DFT results

Task: estimate the MACE-MPA-0 (machine-learned potential) result for CdTe.
Answer: unit cell volume 294.5 Å³ and number of atoms in the cell 8

Q: What does HSE give for Ni$_{4}$SnSiO$_{8}$ [F$\bar{4}$3m]?
A: The unit cell volume is 573.3 Å³ and the number of atoms in the cell is 56.

Task: estimate the MACE-MPA-0 (machine-learned potential) result for Ca2YAg [P4mm].
Answer: unit cell volume 130.4 Å³, number of formula units Z 1 and volume per atom 32.59 Å³

Q: What does optB88-vdW give for c-BN?
A: The unit cell volume is 48.30 Å³ and the number of atoms in the cell is 8.

Task: estimate the r2SCAN+rVV10 result for ReSeBr$_{3}$ [C2/m].
Answer: unit cell volume (Z = 4) 504.2 Å³ and volume per atom 25.21 Å³

Task: estimate the r²SCAN result for Eu$_{4}$As$_{2}$O [I4/mmm].
Answer: unit cell volume (14 atoms) 357.6 Å³ and volume per atom 25.54 Å³

Q: What does r2SCAN+rVV10 give for cobalt ludwigite (Co$_{3}$O$_{2}$(BO$_{3}$))?
A: The unit cell volume is 323.3 Å³ and the number of atoms in the cell is 36.

Task: estimate the r2SCAN+D4+SOC result for C2H12In2N2 [P21/c].
Answer: unit cell volume (Z = 2) 389.3 Å³

Q: What does PET-OMAD-S (machine-learned potential) give for Ru$_{4}$Al$_{3}$Si [Im$\bar{3}$m]?
A: The unit cell volume (16 atoms) is 205.5 Å³.

Q: What does rVV10 give for RuF2I2 [Cmmm] (remark: not the ground state)?
A: The unit cell volume (10 atoms) is 214.1 Å³ and the volume per atom is 21.41 Å³.

Task: estimate the r²SCAN result for Y$_{4}$NiSe$_{3}$ [Cmmm].
Answer: unit cell volume 381.0 Å³, number of formula units Z 2 and volume per atom 23.81 Å³

Task: estimate the GGA-PBE result for YVCo$_{3}$C [P6/mmm].
Answer: unit cell volume 148.3 Å³ and number of formula units Z 2

Q: What does GGA-PBEsol give for LaNiCoGe2 [I-4m2]?
A: The unit cell volume (Z = 2) is 168.0 Å³ and the volume per atom is 16.80 Å³.

Q: What does r²SCAN give for RbCaSb [P4/nmm]?
A: The unit cell volume is 246.8 Å³ and the number of formula units Z is 2.

Task: estimate the r2SCAN+rVV10 result for Pb$_{2}$ZnO$_{2}$I$_{2}$ [C2/m].
Answer: unit cell volume (Z = 2) 334.0 Å³

Task: estimate the r2SCAN+U result for Ca$_{2}$AlCrO$_{5}$ [Ima2].
Answer: unit cell volume (36 atoms) 423.4 Å³